Calculated properties

With DFT (PBEsol), we obtain for Sb7O5F11 (#5) a shortest distance from O to its first shell of neighbours of 2.044 Å and a longest distance from O to its first shell of neighbours of 2.218 Å.